Simulation summary

At the r2SCAN level, orthorhombic CaGa$_6$Al$_2$ (Immm, #71) shows a real part of the dielectric function at 633 nm of -7.5 and an imaginary permittivity ε″ at 633 nm of 40.
At the r2SCAN level, cubic Ta$_6$InSb (Pm-3, #200) shows a real part of the dielectric function at 633 nm of 4.8 and an imaginary permittivity ε″ at 633 nm of 28.
According to r2SCAN, rhombohedral Y$_8$NTe$_4$S$_3$ (R-3m, #166) has a real part of the dielectric function at 633 nm of 1.9 and an imaginary permittivity ε″ at 633 nm of 9.6.
According to r2SCAN, NdPt (Pnma) has a real part of the dielectric function at 633 nm of 5.7 and an imaginary permittivity ε″ at 633 nm of 13.
At the r2SCAN level, monoclinic Mg$_2$ZnIn$_3$ (Cm, #8) shows a real part of the dielectric function at 633 nm of -35 and an imaginary permittivity ε″ at 633 nm of 27.
According to r2SCAN, cubic HfVZn$_4$ (F-43m, #216) has a real part of the dielectric function at 633 nm of 6.6 and an imaginary permittivity ε″ at 633 nm of 31.
According to r2SCAN, hexagonal Ga$_4$Al$_3$ (P6$_3$/m, #176) has a real part of the dielectric function at 633 nm of -45 and an imaginary permittivity ε″ at 633 nm of 27.
According to r2SCAN, tetragonal CoZnAs (P4/nmm, #129) has a real part of the dielectric function at 633 nm of 8.0 and an imaginary permittivity ε″ at 633 nm of 12.
At the r2SCAN level, orthorhombic SrPd$_5$P$_2$ (Immm, #71) shows a real part of the dielectric function at 633 nm of 0.94 and an imaginary permittivity ε″ at 633 nm of 13.
According to r2SCAN, Y2Pd3Ag2 (C2/m) has a real part of the dielectric function at 633 nm of 0.44 and an imaginary permittivity ε″ at 633 nm of 13.
According to r2SCAN, tetragonal Y$_2$Rh$_5$ZnGe$_2$ (P4/mbm, #127) has a real part of the dielectric function at 633 nm of -2.6 and an imaginary permittivity ε″ at 633 nm of 22.
At the r2SCAN level, monoclinic Mg$_3$Zn$_4$Ga$_2$ (C2/m, #12) shows a real part of the dielectric function at 633 nm of 1.5 and an imaginary permittivity ε″ at 633 nm of 44.
At the r2SCAN level, orthorhombic Sc$_3$Ga$_5$ (Cmcm, #63) shows a real part of the dielectric function at 633 nm of -1.2 and an imaginary permittivity ε″ at 633 nm of 19.
According to r2SCAN, orthorhombic LaZr$_2$ (Cmcm, #63) has a real part of the dielectric function at 633 nm of -8.9 and an imaginary permittivity ε″ at 633 nm of 26.
At the r2SCAN level, tetragonal LaPd$_9$Bi$_2$ (P4/mmm, #123) shows a real part of the dielectric function at 633 nm of -0.92 and an imaginary permittivity ε″ at 633 nm of 29.
According to r2SCAN, tetragonal FeRhSi (P4/nmm, #129) has a real part of the dielectric function at 633 nm of 4.2 and an imaginary permittivity ε″ at 633 nm of 23.